DFT results

DFT-r2SCAN predicts that CuRhYLa [Amm2] has a width of the photon-energy range with hyperbolic dispersion of 0.00 eV and a mean ε2 over 800–2500 nm (interband only, no Drude term) of 34.
DFT-r2SCAN predicts that LaCmAu$_{2}$ [P6$_{3}$/mmc] has a ρ of 11.22 g cm⁻³, an energy relative to competing phases of 125 meV/atom, an energy of cohesion of 4.37 eV atom⁻¹ and a density of states at the Fermi energy of 0.89 per eV per atom.